At the WC level, Pb3HfNb2O9 [Cmmm] shows a unit-cell volume (30 atoms) of 406.4 Å³.
At the rVV10 level, trigonal ZrSnPtS6 [#156] shows a unit cell volume (Z = 1) of 197.1 Å³.
According to HISS, CsKCaBrI3 [Imm2] has a volume of the unit cell of 649.8 Å³ and a number of formula units Z of 2.
According to LDA+SOC, BaRh2Sn [R-3m] has a unit cell volume (hexagonal axes, 12 atoms) of 286.2 Å³.